{"formula": "Al2BIr2La", "sg": "P4/mmm", "xc": "vdW-DF", "unit cell volume [Å³]": 106.2, "number of formula units Z": 1, "volume per atom [Å³]": 17.69}
{"formula": "CHf3N3Ti", "sg": "Pmmm", "xc": "DFT-PBEsol", "unit cell volume [Å³]": 89.00, "number of atoms in the cell": 8}
{"formula": "BeCu2HgO5", "sg": "P2_1/m", "xc": "r2SCAN+rVV10", "conventional cell volume [Å³]": 199.1, "number of formula units Z": 2}
{"formula": "AgGeSiTe4", "sg": "P2/c", "xc": "r2SCAN+rVV10", "unit cell volume (Z = 4) [Å³]": 887.3}
{"formula": "Ba2GeTeSe5", "sg": "Cmc21", "xc": "r2SCAN+rVV10", "volume of the unit cell [Å³]": 1079, "number of formula units Z": 4}
{"formula": "PdZr8", "sg": "I4/mmm", "xc": "DFT-r2SCAN", "cell volume [Å³]": 392.7, "number of atoms in the cell": 18}
{"formula": "Ba2CuP2", "sg": "C2/m", "xc": "r2SCAN+rVV10", "unit-cell volume (Z = 2) [Å³]": 295.4}
{"formula": "CHf2Zn", "sg": "Cmcm", "xc": "DFT-r2SCAN", "unit-cell volume [Å³]": 250.2, "number of atoms in the cell": 16}
{"formula": "Mg3O5Zr", "sg": "P2_1/c", "xc": "DFT-r2SCAN", "cell volume (Z = 8) [Å³]": 764.6, "volume per atom [Å³]": 10.62}
{"formula": "Mg4Ra2S3Se3", "sg": "C2", "xc": "DFT-r2SCAN", "conventional cell volume [Å³]": 613.6, "number of formula units Z": 2}
{"formula": "CuO12V5", "sg": "C2/m", "xc": "DFT-r2SCAN", "cell volume V (36 atoms) [Å³]": 365.4}
{"formula": "AsBa4Bi2H4Mg4Sb", "sg": "Pm", "xc": "DFT-PBEsol", "cell volume V [Å³]": 388.6, "number of formula units Z": 1}
{"formula": "Mg6Al2N", "sg": "Fm-3m", "xc": "rev-vdW-DF2", "volume of the unit cell (36 atoms) [Å³]": 653.1}
{"formula": "Cs2N3Br", "sg": "P4/mbm", "xc": "DFT-HSE06", "conventional cell volume (Z = 2) [Å³]": 345.2}
{"formula": "HfInNiPt", "sg": "F-43m", "xc": "DFT-r2SCAN", "unit-cell volume [Å³]": 265.4, "number of formula units Z": 4}
{"formula": "Ba3PdAs4", "sg": "Immm", "xc": "DFT-r2SCAN", "volume of the unit cell [Å³]": 490.2, "number of atoms in the cell": 16, "volume per atom [Å³]": 30.64}